Computed values

| formula | space group | system | method | remark | surface energy [J/m2] |
|---|---|---|---|---|---|
| TcMo2VU8(001) | Imm2, no. 44 | - | r²SCAN+rVV10 | - | 2.57 |
| MoCo3N4(001) | Pmn21, no. 31 | - | r²SCAN | - | 1.31 |
| GaLiSi2Se6(010) | Cc, no. 9 | - | r²SCAN | - | 0.31 |
| Na2AlSnP3O12(100) | Cc, no. 9 | - | r²SCAN | may be polar | 0.81 |
| Sc3PS3(111) | Pm-3m, no. 221 | - | r²SCAN+rVV10 | - | 0.89 |
| LuBO3(110) | C2/c, no. 15 | - | r²SCAN | - | 0.99 |
| Co2ZnSi | Fm-3m | (331) surface | r²SCAN | - | 2.04 |
| Cs2SiS3(11-1) | C2/m, no. 12 | - | r²SCAN+rVV10 | - | 0.23 |
| o-HfO2(210) | Pca21, no. 29 | - | r²SCAN | - | 1.57 |
| Co2MgO4(100) | Pnma, no. 62 | nonmagnetic calculation | r²SCAN | - | 1.69 |
| Zn2CdMgSe4(001) | I-42m, no. 121 | terminated by half a layer of Zn, with 2 Se beneath | r²SCAN+rVV10 | - | 0.64 |
| AuCaSb(10-10) | P63mc, no. 186 | thickness t = 8.1 Å | SG4 | doubtful: it includes the strain energy of another functional's geometry | 0.87 |